Computed values

According to optPBE-vdW, Be2Hg2SeS3 [Pm] has a cell volume V of 167.2 Å³ and a number of atoms in the cell of 8.
According to r2SCAN+rVV10, Y$_2$BaTe$_4$ [No. 62] has a cell volume V (28 atoms) of 989.5 Å³.
At the r²SCAN level, Sc$_3$AsS$_2$ [No. 71] shows a cell volume V of 223.7 Å³ and a number of formula units Z of 2.
At the r²SCAN level, ZnPd$_5$ [No. 63] shows a cell volume V (Z = 20) of 1778 Å³.
At the PET-OMat-S (machine-learned potential) level, InAuSb2 [R3m] shows a cell volume V (hexagonal axes) of 395.4 Å³ and a number of formula units Z of 3.
According to SevenNet-l3i5 (machine-learned potential), CrMn$_2$Si [No. 139] (remark: doubtful: it relaxed to a cell whose proportions differ from the given one's by over 8%) has a cell volume V of 182.9 Å³ and a number of atoms in the cell of 16.
According to GGA-PBEsol, Mn3Cu5 [P2/m] has a cell volume V (Z = 1) of 94.18 Å³ and a volume per atom of 11.77 Å³.
At the HSE level, AuPt$_2$Y$_2$ [No. 71] shows a cell volume V (Z = 2) of 212.7 Å³.
According to r²SCAN, Nb$_3$Th$_2$CuO$_{12}$ [No. 15] has a cell volume V (72 atoms) of 942.5 Å³.
At the r2SCAN+U level, Pb2MnTeO6 [Fm-3m] shows a cell volume V of 531.2 Å³, a number of formula units Z of 4 and a volume per atom of 13.28 Å³.
According to rVV10, SnGe [No. 119] has a cell volume V (4 atoms) of 122.4 Å³ and a volume per atom of 30.60 Å³.
At the GGA-PBEsol level, Ga$_3$InP$_4$ [No. 115] shows a cell volume V of 170.7 Å³ and a number of atoms in the cell of 8.